Simulation summary

According to r2SCAN+rVV10, C$_{12}$H$_{12}$CoN$_{4}$O$_{4}$ (C2/c) has a G-modulus of 5.6 GPa, a tensile modulus of 15.1 GPa, a Poisson ratio (ν) of 0.35, a D$_{calc}$ of 1.76 g/cm3, a bulk modulus of elasticity of 15.3 GPa and a Ranganathan–Ostoja-Starzewski anisotropy index of 5.2.